We ran DFT-r2SCAN on the (332) Sc₄NiRh surface (space group I422, No. 97) and found that its surface energy γ is 1.42 J/m^2.
We ran r²SCAN + spin-orbit coupling on n-type conduction in Cu3Au-type TaIr₃ (remark: The undoped crystal's own electrons and holes change the coefficient by 10 μV/K or more up to 10²¹ per cm³ at 300 K, up to 10²¹ at 600 K and up to 10²¹ at 900 K, and the second set's often at heavier doping and lower temperature too. Those values hang on the overlap, and on giving electrons and holes the same relaxation time) and found that its maximum power factor per unit relaxation time (PF/τ) at room temperature is 0.061 ×10¹⁰ W/(m K² s), its maximum power factor per unit relaxation time (PF/τ) at 600 K is 0.12 ×10¹⁰ W/(m K² s) and its maximum power factor per unit relaxation time (PF/τ) at 900 K is 0.16 ×10¹⁰ W/(m K² s).
We ran r²SCAN+rVV10 on TlIn₄Cl₅ (space group I4/m, No. 87) and found that its energy above the convex hull is 92 meV per atom, its cohesive energy is 2.92 eV/atom, its calculated density is 4.41 g cm⁻³ and its formation energy with SOC is -0.942 eV/atom.
We ran r²SCAN + spin-orbit coupling on holes in Y3BiO6 (space group Cmc21) and found that its S at carrier concentration 1e+18 cm⁻³ and T = 300 K is 559 μV/K, its S at carrier concentration 1e+19 cm⁻³ and T = 300 K is 362 μV/K, its S at carrier concentration 1e+20 cm⁻³ and T = 300 K is 180 μV/K and its S at carrier concentration 1e+21 cm⁻³ and T = 300 K is 62 μV/K.
When a-ZrO₂ with a HfTi metal gate is calculated with DFT-r2SCAN (remark: a learned potential made the glass), the vacuum work function of the separated metal slab is 3.58 eV and the work of adhesion Wad for rigid separation is 4.62 J/m^2.
We ran DFT-r2SCAN on Zr₉Co₂P₄ (space group P4/mbm, No. 127) and found that its principal EFG component Vzz at the Co site is -0.75 ×10²¹ V/m², its quadrupole asymmetry parameter for cobalt is 0.41, its Co quadrupolar coupling constant CQ (absolute value) is 7.66 MHz, its highest Co NQR frequency is 1.61 MHz, its principal EFG component Vzz at the P site is 0.70 ×10²¹ V/m² and its quadrupole asymmetry parameter for phosphorus is 0.78.
When Zr2TaGe2 (space group P4/mbm) is calculated with DFT-r2SCAN, the first-neighbor distance r(Ge–Ge) is 2.57 Å, the shortest Zr–Ge bond length is 2.71 Å and the shortest Ta–Ge bond length is 2.73 Å.
We ran MACE-MPA-0 (machine-learned potential) on Hf2SnBi3 (space group P-4m2) and found that its V/N is 26.1 Å3/atom.
We ran DFT-r2SCAN on Ti₂MoIr (space group Fm3̄m, No. 225) and found that its net magnetization is 0.00 μB per atom.
When Au₂InSnBiSb (space group P4̄m2, No. 115) is calculated with r²SCAN+SOC, the V/N is 26.1 Å3/atom.
When Li₂Mn₂F₇ (space group P1̄, No. 2) is calculated with r²SCAN+U, the enthalpy of formation is -2.94 eV/atom.
When CsRbOsO₂F₄ (space group Cm, No. 8) ((001) biaxial strain, ε = +1.5%) is calculated with DFT-r2SCAN, the lowest Γ-point phonon frequency excluding acoustic modes (imaginary reported as negative) is 53.55 1/cm, the ε∞ (isotropic average) is 2.545 and the directionally averaged long-wavelength refractive index is 1.595.
We ran DFT-r2SCAN on HfFeH₃ (space group Cmcm, No. 63) and found that its electron effective mass mn* (density of states) is 3.1 m₀, its effective density of states in the conduction band at room temperature is 1.4e+20 cm⁻³, its energy difference from the first conduction band to the next with the same spin is 0.00 eV, its effective mass of a hole (m*h) is 4.6 m₀, its mdh* is 6.5 m₀ and its effective density of states for holes at room temperature is 4.1e+20 cm⁻³.
We ran HSE03 on Y₄Ti₄Pb₃Ge (space group I4mm, No. 107) and found that its calculated electronic band gap is 0.00 eV.
When Pb₂B₅O₉Br (space group Pnn2, No. 34) is calculated with DFT-r2SCAN, the stiffness coefficient c11 is 136 GPa, the stiffness coefficient c12 is 24.9 GPa, the stiffness coefficient c13 is 41.2 GPa, the stiffness coefficient c22 is 119 GPa, the stiffness coefficient c23 is 54.2 GPa and the stiffness coefficient c33 is 188 GPa.
We ran DFT-r2SCAN on Ta₆WFe₅ (space group Cmmm, No. 65) and found that its absolute local spin moment on Ta including SOC is 0.29 μ_B, its absolute local spin moment on Fe including SOC is 1.59 μ_B and its total spin magnetization with SOC is 4.47 μB per formula unit.
When Sc5Sn2 (space group C2/c) is calculated with DFT-r2SCAN, the enthalpy of formation is -0.46 eV/atom.
We ran DFT-r2SCAN on the (001) surface of CsC2O2 (space group C2/m) (ending in Cs over 2 O, from the bulk band edges) and found that its CBM depth below vacuum is 0.80 eV.
We ran DFT-r2SCAN on Sc₂ZrPtO (space group P4/mmm, No. 123) and found that its Im ε_inter at ħω = 0.5 eV is 35, its Im ε_inter at ħω = 0.75 eV is 26, its Im ε_inter at ħω = 1 eV is 23, its Im ε_inter at ħω = 1.25 eV is 23, its Im ε_inter at ħω = 1.5 eV is 19 and its Im ε_inter at ħω = 2 eV is 15.
When FeRu4ZnGa2 (space group P4/mmm) is calculated with DFT-r2SCAN, the principal EFG component Vzz at the Fe site is -0.29 ×10²¹ V/m², the quadrupole asymmetry parameter for iron is 0.88, the principal EFG component Vzz at the Ru site is 1.91 ×10²¹ V/m², the quadrupole asymmetry parameter for ruthenium is 0.36, the Ru quadrupolar coupling constant CQ (absolute value) is 21.3 MHz and the highest Ru NQR frequency is 6.23 MHz.
We ran DFT-HSE06 on Na₂CdPd₂O₆ (space group C2/m, No. 12) and found that its calculated minimum direct band gap is 2.74 eV and its calculated fundamental gap including spin–orbit effects is 2.64 eV.
We ran DFT-r2SCAN on V7Ru6B8 (space group P6/m) and found that its reflectivity (450 nm) is 59 %, its reflectivity (550 nm) is 59 %, its reflectivity (633 nm) is 60 % and its reflectivity (650 nm) is 60 %.
We ran r²SCAN+rVV10 on Cs₃In₂Br₇ (space group I4/mmm, No. 139) and found that its wavelength of the reflectance dip is 710 nm and its reflectivity at the dip is 2 %.
We ran OFR2 on Ba₃LaCu₄ (space group P4/mmm, No. 123) (remark: doubtful: it includes the strain energy of another functional's geometry) and found that its enthalpy of formation is 0.04 eV/atom.